First-principles data

Compound  Space group  Theory  Remark  Result
magnesium aluminum titanium oxide (MgAl$_{2}$TiO$_{6}$)  Pna2$_{1}$  r2SCAN  -  net moment 0.00 μB/formula unit
Ho-Ir compound HoIr  Pm$\bar{3}$m  SCAN  4f moments left out  net moment per formula unit 0.1 μB
Li-Co-Rh compound LiCo$_{3}$Rh$_{4}$  I4/mmm  r2SCAN  -  magnetic moment 10.95 μB/formula unit
francium rubidium palladium fluoride (Fr$_{2}$RbPdF$_{6}$)  I4/mmm  r2SCAN  -  total magnetic moment 0.00 μB per formula unit
Ta-W-Ni compound Ta$_{3}$W$_{5}$Ni$_{4}$  P4/mmm  r2SCAN  -  magnetic moment 0.00 μB/formula unit
K2AuCrF6  P-3m1  r²SCAN+U  the magnetic order is undecided  magnetic moment 3.0 μB/formula unit
lead dihydroxide (Pb(OH)$_{2}$)  Pna2$_{1}$  r²SCAN+rVV10  -  magnetic moment 0.00 μB/formula unit
thallium cobalt gallium fluoride (TlCoGaF$_{6}$)  C2  r²SCAN+U  -  net magnetic moment 3.00 μB per formula unit
ScO  P-6m2  r2SCAN  -  total magnetic moment 0.00 μB/formula unit
YScO$_{4}$  P2/m  r2SCAN  -  net magnetic moment 0.00 μB per formula unit
zinc tin sulfide (Zn$_{5}$SnS$_{6}$)  C2/m  r²SCAN+rVV10  -  net magnetic moment 0.00 μB/formula unit
AgLaOTe  R$\bar{3}$m  r2SCAN  -  total spin moment 0.00 μB/formula unit
iron titanium bismuth oxide (FeTi$_{2}$BiO$_{6}$)  I4mm  PBEsol  another spin order may be lower  net moment 3.61 μB/formula unit
NiAlO3  R-3  WC  another spin order may be lower  magnetic moment 1.0 μB per formula unit
sodium copper selenide (NaCu$_{2}$Se$_{2}$)  C2/m  r²SCAN+rVV10  -  total spin moment 0.00 μB per formula unit
Nd-Zn compound NdZn$_{2}$  Imma  r2SCAN  4f moments left out  total magnetic moment 0.00 μB per formula unit
gallium vanadium oxide (GaVO$_{3}$)  P6$_{3}$/mmc  r²SCAN+U  -  magnetic moment per formula unit 2.0 μB
Hf-Ti-Mn-Al compound Hf$_{2}$TiMnAl$_{3}$  P6mm  LDA  another spin order may be lower  net magnetic moment 1.46 μB per formula unit
TiCoB  P-62m  r2SCAN  -  magnetic moment 0.00 μB/formula unit
Sc-Al compound Sc$_{2}$Al  P6$_{3}$/mmc  BEEF-vdW  -  net magnetic moment 0.26 μB/formula unit
copper metasilicate (CuSiO$_{3}$)  Pmma  r²SCAN+D3(BJ)  not the ground state  magnetic moment per formula unit 1.0 μB
SrS2  I4/mcm  HSE06+D3  -  total spin moment 0.00 μB/formula unit
cadmium aluminum chloride (CdAlCl$_{4}$)  P$\bar{3}$  r²SCAN+rVV10  -  magnetic moment per formula unit 0.00 μB
chromium tungsten oxide (CrWO$_{4}$)  Cmmm  r²SCAN+U  -  magnetic moment 4.00 μB per formula unit
K2SrSnSe4  I-42m  HSE06+D3  -  magnetic moment 0.00 μB/formula unit
Sn2Sb2O3F12  R-3c  HSE06+D3  -  magnetic moment 0.00 μB/formula unit
holmium erbium tantalum boride (Ho$_{3}$Er$_{3}$Ta$_{4}$B$_{20}$)  P6/mmm  r²SCAN+rVV10  4f moments left out  total spin moment 0.00 μB/formula unit
CsMnCoF5  Imma  PBE+U  another spin order may be lower  total magnetic moment 2.0 μB per formula unit
potassium iron oxide (KFe$_{3}$O$_{6}$)  Cmcm  r²SCAN+U  -  total spin moment per formula unit 0.00 μB
yttrium iron silicide (YFe$_{3}$Si$_{2}$)  P6$_{3}$/mmc  r2SCAN  -  total magnetic moment 5.9 μB per formula unit
zirconium cobalt nickel silicide (ZrCoNiSi$_{2}$)  I$\bar{4}$m2  LAK  other calculations of this phase find no net moment  total spin moment 1.45 μB per formula unit
V-W-Fe-Ga compound V$_{3}$WFe$_{8}$Ga$_{4}$  Pm$\bar{3}$m  r2SCAN  -  total spin moment per formula unit 0.00 μB